Q: What does r²SCAN give for GeAs4O12 (Pbcn, #60)?
A: The unit cell volume is 1069 Å³, the number of atoms in the cell is 68 and the volume per atom is 15.72 Å³.

Q: What does HSE06 give for L21 Ru2HfSn?
A: The unit cell volume is 260.3 Å³ and the number of formula units Z is 4.

Q: What does r²SCAN give for Ba2MnPt3Sn4 (P-4m2)?
A: The unit cell volume is 246.0 Å³ and the number of formula units Z is 1.

Task: estimate the PBE+U result for Cr3V2O8 (P21, #4).
Answer: unit cell volume (Z = 2) 297.7 Å³

Q: What does r²SCAN give for Ba6Pd (Pnma)?
A: The unit cell volume is 1671 Å³ and the number of formula units Z is 4.

Task: estimate the r²SCAN result for ZrSi2C3 (Imm2, #44).
Answer: unit cell volume (Z = 2) 145.6 Å³

Q: What does r²SCAN give for HfNb3Fe4Al16 (P4/mmm, #123)?
A: The unit cell volume (24 atoms) is 357.8 Å³.

Q: What does PBEsol give for Ca2LaTaO6 (R-3, #148)?
A: The unit cell volume (hexagonal axes, 30 atoms) is 427.3 Å³.

Q: What does SG4 give for Ti2Al2CN (Imm2, #44)?
A: The unit cell volume (Z = 2) is 144.1 Å³.

Task: estimate the PBE result for HfZrTiN3 (Imm2, #44).
Answer: unit cell volume (12 atoms) 134.9 Å³

Task: estimate the r2SCAN+U result for CrVMoO6 (P42nm, #102).
Answer: unit cell volume 185.8 Å³ and number of atoms in the cell 18

Q: What does PBE give for InGaAl2N4 (P3m1, #156)?
A: The unit cell volume (8 atoms) is 97.63 Å³.

Q: What does r2SCAN+rVV10 give for CsCuPuSe3 (Cmcm, #63)?
A: The unit cell volume is 690.5 Å³ and the number of formula units Z is 4.

Task: estimate the PBE result for Ti4Fe5Sb4 (P-43m, #215).
Answer: unit cell volume 210.1 Å³ and number of atoms in the cell 13

Q: What does r²SCAN give for TaVMo2B4 (Pm, #6)?
A: The unit cell volume is 81.76 Å³, the number of atoms in the cell is 8 and the volume per atom is 10.22 Å³.

Task: estimate the PBEsol result for cobalt monoselenide (I4/m, #87).
Answer: unit cell volume 246.7 Å³ and number of atoms in the cell 16